First-principles data

| formula | space group | system | method | result |
|---|---|---|---|---|
| Ga2Al5As7 | R3m | - | DFT-PBEsol | longitudinal speed of sound in a polycrystal 5.495 km/s; transverse speed of sound in a polycrystal 3.124 km/s; elastic Debye temperature 364.7 K |
| Zn4HgSeTe4 | P1 | biaxial ε_∥ = +2.4%, (001) plane | DFT-HSE06 | volume 30 Å³ per atom |